Simulation summary

| compound | space group | theory | result |
|---|---|---|---|
| Ba<sub>3</sub>Zn<sub>4</sub>In<sub>2</sub> | C2/m, no. 12 | DFT-r2SCAN | avg. Bader charge (Ba) 1.18 e; avg. Bader charge (Zn) -0.58 e; avg. Bader charge (In) -0.61 e |
| cubic NdCu4Ag | F-43m | DFT-r2SCAN | avg. Bader charge (Nd) 1.46 e; avg. Bader charge (Cu) -0.27 e; avg. Bader charge (Ag) -0.38 e |
| Sc2Ni3PtGa2 | P3m1 | DFT-r2SCAN | avg. Bader charge (Sc) 1.62 e; avg. Bader charge (Ni) -0.68 e; avg. Bader charge (Pt) -1.51 e; avg. Bader charge (Ga) 0.15 e |
| Ti2CTe2 | P-3m1 | r²SCAN+rVV10 | avg. Bader charge (Ti) 1.57 e; avg. Bader charge (C) -2.05 e; avg. Bader charge (Te) -0.55 e |
| Ca3Ni2Zn2Sb4 | P-3m1 | DFT-r2SCAN | avg. Bader charge (Ca) 1.43 e; avg. Bader charge (Ni) -0.48 e; avg. Bader charge (Zn) 0.37 e; avg. Bader charge (Sb) -1.02 e |
| C<sub>10</sub>H<sub>12</sub>N<sub>2</sub>O<sub>3</sub>S | P-1, no. 2 | r²SCAN+rVV10 | avg. Bader charge (C) 0.19 e; avg. Bader charge (H) 0.12 e; avg. Bader charge (O) -0.78 e; avg. Bader charge (N) -0.59 e; avg. Bader charge (S) 0.21 e |
| TlInZrCl<sub>6</sub> | P-31c, no. 163 | r²SCAN+rVV10 | avg. Bader charge (Tl) 0.80 e; avg. Bader charge (In) 0.86 e; avg. Bader charge (Zr) 2.44 e; avg. Bader charge (Cl) -0.68 e |
| Y<sub>4</sub>Cu<sub>2</sub>ZnAl | R-3m, no. 166 | DFT-r2SCAN | avg. Bader charge (Y) 1.49 e; avg. Bader charge (Cu) -1.39 e; avg. Bader charge (Zn) -1.66 e; avg. Bader charge (Al) -1.55 e |
| K<sub>3</sub>Ga<sub>2</sub>As<sub>2</sub> | Immm, no. 71 | r²SCAN+rVV10 | avg. Bader charge (K) 0.75 e; avg. Bader charge (Ga) 0.07 e; avg. Bader charge (As) -1.19 e |
| CuAu<sub>14</sub>In | Amm2, no. 38 | DFT-r2SCAN | avg. Bader charge (Cu) 0.34 e; avg. Bader charge (Au) -0.09 e; avg. Bader charge (In) 0.89 e |
| SrBi<sub>3</sub>Fe<sub>3</sub>TiO<sub>12</sub> | R3, no. 146 | r²SCAN+U | avg. Bader charge (Sr) 1.63 e; avg. Bader charge (Bi) 1.95 e; avg. Bader charge (Fe) 1.91 e; avg. Bader charge (Ti) 2.34 e; avg. Bader charge (O) -1.29 e |
| NdMo<sub>2</sub>SbO<sub>9</sub> | C2/c, no. 15 | DFT-r2SCAN | avg. Bader charge (Nd) 2.37 e; avg. Bader charge (Mo) 2.75 e; avg. Bader charge (Sb) 2.02 e; avg. Bader charge (O) -1.10 e |